## BiSrCs (P6₃/mmc, hexagonal)
r2SCAN+rVV10 results
volume of the unit cell: 241.2 Å³
number of atoms in the cell: 6

## VNbN₂ (P6₃/mmc, hexagonal)
PBEsol results
volume of the unit cell (8 atoms): 76.16 Å³

## La5Sb3 (P63/mcm)
revTPSS results
volume of the unit cell (Z = 2): 518.7 Å³

## LaRhSb (Pnma)
r2SCAN+rVV10 results
volume of the unit cell (12 atoms): 278.2 Å³

## MoZrAlS₅ (P3, trigonal)
r2SCAN+rVV10 results
volume of the unit cell: 644.5 Å³
number of formula units Z: 4

## W3Ta4 (R3m)
PBEsol results
volume of the unit cell (hexagonal axes, 21 atoms): 362.3 Å³

## MoLuO₄ (C2/c, monoclinic)
r2SCAN+U results
volume of the unit cell: 281.8 Å³
number of formula units Z: 4
volume per atom: 11.74 Å³

## CdB₂I₈ (P-3m1, trigonal)
PBE+D3(BJ) results
volume of the unit cell: 444.4 Å³
number of atoms in the cell: 11
volume per atom: 40.40 Å³

## Os₄Ta₃Li (Im-3m, cubic)
r2SCAN results
volume of the unit cell: 243.0 Å³
number of atoms in the cell: 16

## C₂₂H₁₂N₆NiS₄ (P-1, triclinic)
r2SCAN+rVV10 results
volume of the unit cell (Z = 1): 529.6 Å³

## PbTl₂Rb₂Cl₆ (C2/m, monoclinic)
r2SCAN+rVV10 results
volume of the unit cell: 759.7 Å³
number of atoms in the cell: 22
volume per atom: 34.53 Å³

## SnPdGe (Pmn2₁, orthorhombic)
r2SCAN results
volume of the unit cell: 121.0 Å³
number of formula units Z: 2